Simulation summary

β-nickel diphosphate by the RPA on the spins' coupling (on r2SCAN+U's orbitals) (remark: too small to rank the orders) -> energy of antiparallel relative to parallel spins in the random phase approximation -3 meV per magnetic atom